Simulation summary

La3Pd3Ga [C2/m, #12] by DFT (r2SCAN) -> electrons per atom (filled shells, Ga 4s) 1.2, band centre from the Fermi level (filled shells, Ga 4s) -6.40 eV, electrons per atom (filled shells, Ga 4p) 2.0, band centre from the Fermi level (filled shells, Ga 4p) -2.45 eV
LiSrMgSn2 [I-4m2, #119] by DFT (r2SCAN) -> mean Bader basin volume (Li) 4.0 Å³, mean Bader basin volume (Sr) 21.9 Å³, mean Bader basin volume (Mg) 8.8 Å³, mean Bader basin volume (Sn) 50.2 Å³
Y5Ti3N8 [R-3m, #166] by DFT (r2SCAN) -> resistivity at 300 K of a square wire 8 nm wide in r2SCAN, with any correction for spin-orbit coupling 57.0 μΩ cm, Drude lifetime of the electrons at 300 K in r2SCAN, with any correction for spin-orbit coupling 5.2 fs, phonon-limited resistivity at 77 K by Ziman's formula in r2SCAN, with any correction for spin-orbit coupling 5.61 μΩ cm, plasma energy in r2SCAN, with any correction for spin-orbit coupling 4.77 eV, rise of the phonon-limited resistivity with temperature at 300 K in r2SCAN, with any correction for spin-orbit coupling 0.401 % per K, ratio of the highest to the lowest resistivity by direction in r2SCAN, with any correction for spin-orbit coupling 1.15
NiSn4 [Fddd, #70] by DFT (r2SCAN) -> absorption of a small sphere in water (400 to 700 nm) 8.9 μm²/μm³, absorption of a small sphere in water (700 to 1350 nm) 3.4 μm²/μm³
NiPbO3 [R-3, #148] by MACE-MPA-0 (machine-learned potential) -> lowest optical phonon at the zone centre (negative if imaginary) 65.44 cm⁻¹
SnGeS3 [P21/c], Pr on Sn's site by hybrid DFT (HSE06) (remark: 4f levels left out) -> transition level above valence band (+1/-1) 1.23 eV, transition level below conduction band (+1/-1) 0.94 eV
LaInBi2 [P4/mmm, #123] by r2SCAN+rVV10 -> shear modulus 17.2 GPa, Young's modulus 46.7 GPa, Poisson ratio 0.36, density 9.43 g/cm³, hydrostatic bulk modulus 55.3 GPa, universal anisotropy index 1.1
LuNiO3 [Cmc21] by DFT (r2SCAN) -> net magnetic moment 0.00 μB per atom
AlBr3·6H2O [R-3c] by r2SCAN+rVV10 shifted to the HSE06 gap -> refractive index at long wavelengths 1.61, electronic permittivity 2.61, refractive index at 589 nm 1.63, birefringence at long wavelengths 0.066, birefringence at 589 nm 0.069, Abbe number 47 [measured: refractive index = 1.605 (at 589 nm, middle principal value)]
Ti2Pt3 [C2/m, #12] by AM05 -> density of states within about 0.2 eV of the Fermi level 0.849 states/eV per atom
Ba3Al2Sb4 [C2/m, #12] by r2SCAN+rVV10 -> field gradient Vzz (Al) -1.30 ×10²¹ V/m², field gradient's asymmetry (Al) 0.12, quadrupole coupling size (Al) 4.60 MHz, highest NQR line (Al) 1.37 MHz
MnPt6Cu [Fm-3m, #225] by r2SCAN with spin–orbit coupling -> orbital moments (spins along a, Pt) -0.012 μB
TiAg2Cu3Al4 [Cm, #8], neutral Vac_{Ag} center (11-fold site), supercell size: 30 atoms by DFT-PBEsol -> density of states within about 0.4 eV of the Fermi level 0.535 states/eV per atom
(11-21)-oriented CrRhAs surface [P-62m, #189], top layer RhAs, then Cr by DFT (r2SCAN) -> work function 4.60 eV
Tl2CoBr4 [P21/m, #11] by r2SCAN+U+rVV10 -> nearest neighbours (Co–Br) 2.40 Å, nearest neighbours (Tl–Br) 3.24 Å
Ti6RhAs2 [P-62m, #189] by DFT (r2SCAN) -> electrons per atom (filled shells, Ti 3d) 3.0, band centre from the Fermi level (filled shells, Ti 3d) -1.61 eV, electrons per atom (filled shells, Rh 4d) 8.2, band centre from the Fermi level (filled shells, Rh 4d) -3.58 eV, electrons per atom (filled shells, As 4s) 1.6, band centre from the Fermi level (filled shells, As 4s) -11.95 eV
CrTi2N3 [I4/mmm, #139] by DFT (r2SCAN) -> largest atomic moment 2.23 μB, magnetisation 0.00 T, size of the spin polarisation at Fermi level 0.00 %, lead of parallel spins over the best other order -18 meV per magnetic atom
Mg4Pd3Cu [R-3m] by DFT-PBEsol -> elastic constant C33 179.3 GPa, elastic constant C44 26.22 GPa, Poisson's ratio (Hill average) 0.364, longitudinal speed of sound in a polycrystal 4.585 km/s, transverse speed of sound in a polycrystal 2.122 km/s, elastic Debye temperature 285.6 K
Mg4PdPtSi2 [P-6m2, #187] by DFT (r2SCAN) -> field gradient Vzz (Pd) 6.59 ×10²¹ V/m², field gradient's asymmetry (Pd) 0.00, quadrupole coupling size (Pd) 105 MHz, highest NQR line (Pd) 31.5 MHz
a-Ge21P9Se70 by r2SCAN+rVV10 (remark: a learned potential made the glass) -> electronic dielectric constant 6.39, static dielectric constant 8.54
Rb2CoPt2Se4 [C2/m, #12] by r2SCAN+rVV10 -> energy above hull 48 meV/atom, cohesive energy 4.02 eV/atom, density 6.59 g/cm³, formation energy with spin-orbit coupling -0.703 eV/atom
Sb2SeS2 [R-3m, #166] by r2SCAN and r2SCAN+rVV10 -> electronic permittivity 17.4, ionic permittivity 176, refractive index 4.17, birefringence 1.339, reflectance below the gap 0.376, electronic polarisability 25.5 Å³ per formula unit
RbMnPdCl6 [Cm, #8] by r2SCAN+U+rVV10 -> nearest neighbours (Pd–Cl) 2.30 Å, nearest neighbours (Mn–Cl) 2.34 Å, nearest neighbours (Rb–Cl) 3.45 Å
Ga3AlNSb3 [Cm] by DFT-PBEsol -> lowest optical phonon at the zone centre (negative if imaginary) -67.78 cm⁻¹